Computed values

MgSe₅Y₄ (No. 87)
functional: r2SCAN meta-GGA
daylight through a 10 nm film: 75 %
width of hyperbolic range: 0.00 eV
mean interband ε2 from 800 to 2500 nm: 22

AgF₆Tl₂ (No. 136)
functional: r2SCAN meta-GGA
daylight through a 10 nm film: 82 %
width of hyperbolic range: 0.22 eV
mean interband ε2 from 800 to 2500 nm: 1.9

Ge₂IrMg₂ (No. 127)
functional: r2SCAN meta-GGA
daylight through a 10 nm film: 29 %
width of hyperbolic range: 0.00 eV
mean interband ε2 from 800 to 2500 nm: 8.7

GaInSi₂Sr₃ (No. 44)
functional: r2SCAN meta-GGA
daylight through a 10 nm film: 28 %
width of hyperbolic range: 0.44 eV
mean interband ε2 from 800 to 2500 nm: 8.9

N₃TiZr₂ (No. 139)
functional: r2SCAN meta-GGA
daylight through a 10 nm film: 62 %
width of hyperbolic range: 0.14 eV
mean interband ε2 from 800 to 2500 nm: 21

Fr2TlF4 (I4/mmm)
functional: r2SCAN meta-GGA
daylight through a 10 nm film: 99 %
width of hyperbolic range: 1.23 eV
mean interband ε2 from 800 to 2500 nm: 0.00

Cu7GaSi2 (I4/mmm)
functional: r2SCAN meta-GGA
daylight through a 10 nm film: 56 %
width of hyperbolic range: 0.00 eV
mean interband ε2 from 800 to 2500 nm: 38